Calculated properties

Task: estimate the DFT-r2SCAN result for 2H-aluminium phosphide.
Answer: m* of holes parallel to the (001) plane 0.85 m_0 and effective hole mass along the crystallographic c axis 1.3 m_0

Task: estimate the PET-OMat-S (machine-learned potential) result for Hf3TaC2N2 (P4/mmm).
Answer: C44 130.8 GPa, ν_VRH 0.242, polycrystalline longitudinal elastic wave velocity v_l 5.968 km/s, polycrystalline shear wave velocity 3.482 km/s and Debye temperature from elastic wave velocities 505.4 K

Q: What does DFT-r2SCAN give for TaMn2Fe6 (Imm2)?
A: The mass density is 8.91 g/cc, the cohesive energy (E_coh) is 4.73 eV/atom and the density of states at the Fermi level is 0.59 per eV per atom.

Q: What does r2SCAN+rVV10 give for Pb3Sn4S8 (C2/m)?
A: The density of states at the Fermi level with spin-orbit coupling is 0.02 per eV per atom.

Task: estimate the DFT-r2SCAN result for Mn2CoAl3 (P4/mmm).
Answer: shear modulus 94.8 GPa, elastic modulus (E) 216 GPa, Poisson ratio 0.14, mass density 5.32 g/cc, bulk modulus (K) 100 GPa and universal anisotropic index 0.89

Task: estimate the DFT-r2SCAN result for Mg3CdSe2Te2 (R3m) (remark: doubtful: two programs disagree under PBEsol).
Answer: unit-cell parameter c 43.26 Å

Q: What does DFT-r2SCAN give for the (20-1) face of Y2MnCoSi2C (Cm) (outermost layer C, subsurface Y and Mn)?
A: The workfunction is 3.69 eV.

Task: estimate the DFT-r2SCAN result for Mn4FeCo10Ge5 (R-3m).
Answer: saturation magnetic polarisation J_s 1.32 T and spin polarization P at the Fermi energy 89 %

Q: What does r2SCAN+rVV10 give for RbLi3Te2 (C2/m)?
A: The effective mass of electrons along the crystallographic b axis is 1.1 m_0, the effective mass of electrons at an angle of 9° to the crystallographic a axis is 1.2 m_0 and the electron effective mass at 9° from c* is 5.5 m_0.

Task: estimate the DFT-r2SCAN result for Rb2BaCu2H6 (C2/m).
Answer: Cu–H nearest-neighbor distance 1.59 Å, Ba–H nearest-neighbor distance 2.65 Å and Rb–H nearest-neighbor distance 2.91 Å

Task: estimate the DFT-r2SCAN result for Na2RuH2F8 (C2/m).
Answer: electron effective mass for density of states calculations 34 m_0, effective density of states in the conduction band at room temperature 5.1e+21 cm⁻³, energy separation to the next conduction band of the same spin 0.17 eV, hole density-of-states effective mass 20 m_0, N_v at room temperature 2.2e+21 cm⁻³ and VB1–VB2 splitting in the spin channel of the VBM 0.73 eV

Q: What does DFT-r2SCAN give for Ge2ON2 (Imm2) (600 K)?
A: The phonon frequency below which 50% of the heat is carried is 93 cm^-1 and the phonon frequency below which 90% of the heat is carried is 213 cm^-1.

Task: estimate the DFT-r2SCAN result for LaIrP (P213).
Answer: real permittivity ε′ at 633 nm 8.0 and imaginary part of the dielectric function at 633 nm 24

Task: estimate the HISS result for Hf3ZrGe4Sb4 (I4mm) (P = 3 GPa).
Answer: calculated band gap E_g 0.00 eV

Q: What does DFT-HSE06 give for CsAg(SeO4)2 (C2/m)?
A: The calculated minimum direct energy gap is 2.18 eV and the calculated band gap with SOC is 2.06 eV.

Task: estimate the DFT-r2SCAN result for Ag2HgSiS4 (I-42m).
Answer: stiffness coefficient c11 77.4 GPa, stiffness coefficient c12 56.1 GPa, stiffness coefficient c13 54.7 GPa, stiffness coefficient c33 79.8 GPa, stiffness coefficient c44 19.0 GPa and stiffness coefficient c66 25.9 GPa

Q: What does r2SCAN+rVV10 give for hexagonal WSe2(0001) deposited on hexagonal MoSe2(0001)?
A: The work of interfacial separation is 0.39 J/m2, the minimum distance across the interface d_min is 3.75 Å and the interface dipole potential step ΔV is -0.10 eV.

Task: estimate the DFT-r2SCAN result for sodium metasilicate (Cmc21) (600 K).
Answer: phonon frequency below which 50% of the heat is carried 80 cm^-1 and phonon frequency below which 90% of the heat is carried 497 cm^-1

Q: What does r2SCAN+U+rVV10 give for CsSnVBr6 (P312)?
A: The conduction-band effective mass is 40.00 m_0.

Q: What does r2SCAN+rVV10 give for HgGa4As4Se (R3m) (300 K)?
A: The median speed of the phonons responsible for heat conduction along the hardest heat-flow direction is 1.2 km/s and the median lifetime of the phonons responsible for heat conduction along the hardest heat-flow direction is 7.7 ps.

Q: What does DFT-r2SCAN give for Ni3Cu4Zn2 (C2/m)?
A: The electric field gradient (EFG) V_zz at zinc nuclei is 1.41 ×10²¹ V/m², the zinc electric field gradient (EFG) asymmetry parameter is 0.34, the magnitude of the Zn quadrupole coupling constant is 4.15 MHz and the highest Zn NQR frequency is 1.22 MHz.

Q: What does r2SCAN+U+rVV10 give for CrSbBr6 (C2)?
A: The magnitude of the Sb quadrupole coupling constant is 14.2 MHz and the highest Sb NQR frequency is 4.10 MHz.

Q: What does r2SCAN+rVV10 give for Rb5SiAs3 (Pnma)?
A: The electron effective mass for density of states calculations is 1.5 m_0, the effective density of states in the conduction band at room temperature is 4.4e+19 cm⁻³, the energy separation to the next conduction band is 0.00 eV, the hole effective mass is 2.6 m_0, the hole density-of-states effective mass is 3.6 m_0 and the N_v at room temperature is 1.7e+20 cm⁻³.

Task: estimate the DFT-r2SCAN result for Cs2AsOF5 (I4mm).
Answer: ΔE_f -2.56 eV/atom